Simulation summary

When VZnC (C2/m) is calculated with r²SCAN, the volume of the conventional unit cell (96 atoms) is 1042 Å³. We ran r²SCAN on Ta7Nb12N20 (P-6m2, #187) and found that its volume of the conventional unit cell is 420.8 Å³ and its number of formula units Z is 1. We ran GGA-PBEsol on La3Mg4Lu (P4/mmm, #123) and found that its volume of the conventional unit cell is 227.6 Å³ and its number of atoms in the cell is 8. We ran SevenNet-l3i5 (machine-learned potential) on CuMgAlAs2 (Pmmm, #47) and found that its volume of the conventional unit cell (Z = 1) is 111.9 Å³ and its volume per atom is 22.37 Å³. We ran GGA-PBEsol on CaCuP (P63/mmc, #194) and found that its volume of the conventional unit cell is 107.4 Å³ and its number of atoms in the cell is 6. We ran rVV10 on W3VGeSi7 (P4mm, #99) and found that its volume of the conventional unit cell is 167.1 Å³ and its number of atoms in the cell is 12. We ran r2SCAN+rVV10 on BiInS3 (P321, #150) and found that its volume of the conventional unit cell (70 atoms) is 1763 Å³. When HfTa2O6 (P-3m1, #164) is calculated with MACE-MPA-0 (machine-learned potential) (remark: doubtful: it relaxed to a cell whose proportions differ from the given one's by over 8%), the volume of the conventional unit cell (9 atoms) is 95.24 Å³ and the volume per atom is 10.58 Å³. We ran r2SCAN+rVV10 on Dy3PbC (Pm-3m, #221) and found that its volume of the conventional unit cell (5 atoms) is 115.9 Å³. We ran r2SCAN+D3(BJ)-ATM on NbOBr2 (C2, #5) and found that its volume of the conventional unit cell (16 atoms) is 371.0 Å³. When PtAl4Ga (P4/mmm, #123) is calculated with PET-OMat-S (machine-learned potential), the volume of the conventional unit cell is 107.9 Å³ and the number of formula units Z is 1. When V4GaSiN2 (P-6m2, #187) is calculated with PET-OMat-S (machine-learned potential), the volume of the conventional unit cell is 92.53 Å³ and the number of atoms in the cell is 8. When KLaZr2O6 (P4/mmm, #123) is calculated with GGA-PBEsol, the volume of the conventional unit cell is 139.2 Å³ and the number of atoms in the cell is 10. We ran PET-MAD-S 1.6 (machine-learned potential) on GeGa2S4 (C2/m) and found that its volume of the conventional unit cell is 298.5 Å³ and its number of formula units Z is 2. We ran r²SCAN on Zr5Te4 (I4/m, #87) and found that its volume of the conventional unit cell is 457.8 Å³ and its number of formula units Z is 2. We ran GFN1-xTB (tight binding) on α-Sn (Fd-3m, #227) and found that its volume of the conventional unit cell (8 atoms) is 275.5 Å³.